We ran HSE06 on the point defect N_{i} in a-Al0.4286N0.1429O0.4286 (mean of the individual site values) (remark: this method failed its lab check in oxides; a learned potential made the glass) and found that its transition level above valence band (+1/0) is 1.68 eV, its transition level below conduction band (+1/0) is 2.89 eV, its transition level above valence band (0/-1) is 2.31 eV, its transition level below conduction band (0/-1) is 2.26 eV, its transition level above valence band (-1/-2) is 3.33 eV and its transition level below conduction band (-1/-2) is 1.24 eV.
When ZrNbSn [I4/mmm] is calculated with r2SCAN, the shear modulus is 46.5 GPa, the Young's modulus is 125 GPa, the Poisson ratio is 0.34, the density is 7.89 g/cm³, the hydrostatic bulk modulus is 130 GPa and the universal anisotropy index is 4.4.
We ran PET-OMat-S (machine-learned potential) on YSiGe [P2/c] (2 + 2 superlattice) and found that its bulk modulus is 75 GPa.
When the point defect Sr_{Ag} in AgCuZnSiTe4 [No. 82] is calculated with HSE06, the transition level above valence band (+1/0) is 0.97 eV and the transition level below conduction band (+1/0) is 0.01 eV.